With r2SCAN, we obtain for Sc2InAl [Pmmm] a magnetic moment of 0.00 Bohr magnetons per atom.

With r2SCAN, we obtain for TiTaMnFe [P4mm] a magnetic moment of 0.04 Bohr magnetons per atom.

With r2SCAN, we obtain for kamchatkite (KCu3O(SO4)2Cl) [Pnma] a magnetic moment of 0.00 Bohr magnetons per atom.

Calculations on CsPuGeSe4 [P-1] with r²SCAN+rVV10 yield a magnetic moment of 0.71 Bohr magnetons per atom.

With rev-vdW-DF2, we obtain for VMoSe2Te2 [P3m1] a magnetic moment of 0.13 Bohr magnetons per atom.

With OFR2, we obtain for bcc Co a magnetic moment of 1.81 Bohr magnetons per atom. In experiments on it, the saturation moment per atom is 1.41 μB (bcc).

With r²SCAN+U, we obtain for Cr3Sb5O16 [Cc] a magnetic moment of 0.00 Bohr magnetons per atom.

Calculations on NdPaC2 [R-3m] with HSE06 (remark: 4f moments left out) yield a magnetic moment of 0.00 Bohr magnetons per atom.

Calculations on Na3LiRu2O6 [C2/m] with r2SCAN yield a magnetic moment of 0.00 Bohr magnetons per atom.

Calculations on a ZrMn2B2(100) slab [I4/mmm] (film thickness 8.4 Å) with HISS yield a magnetic moment of 1.40 Bohr magnetons per atom.

With r2SCAN, we obtain for LiZrCoSi [F-43m] (on the lattice of LiZrIrSi) a magnetic moment of 0.00 Bohr magnetons per atom.

With LAK, we obtain for RhCo2Pt2Al5 [P4/mmm] a magnetic moment of 0.17 Bohr magnetons per atom.

Calculations on hexagonal Ni3In (uniaxial [0001] strain of -0.8%) with r2SCAN yield a magnetic moment of 0.21 Bohr magnetons per atom.

Calculations on VNi7 [Fm-3m] with HSE06 yield a magnetic moment of 0.94 Bohr magnetons per atom.

Calculations on WMn4Al [F-43m] with r2SCAN yield a magnetic moment of 0.00 Bohr magnetons per atom.

With SCAN, we obtain for RbFeO6I [P312] (at 10 GPa) a magnetic moment of 0.22 Bohr magnetons per atom.